With r²SCAN, we obtain for Ba3Ag4Al7 (space group C2/m, monoclinic) a (ρλ)_max (worst transport axis) of 46.9 ×10⁻¹⁶ Ω m².
Calculations on Ruddlesden-Popper Sr3Co2O7 with r2SCAN+U yield a (ρλ)_max (worst transport axis) of 591 ×10⁻¹⁶ Ω m² and a spin polarisation of the current of 100 %.
Calculations on BaMgGa (space group P-62m, hexagonal) with r²SCAN yield a (ρλ)_max (worst transport axis) of 80.2 ×10⁻¹⁶ Ω m².
Calculations on Y5AgAu2 (space group I4/mcm, tetragonal) with r²SCAN yield a (ρλ)_max (worst transport axis) of 27.5 ×10⁻¹⁶ Ω m² and a spin polarisation of the current of -6 %.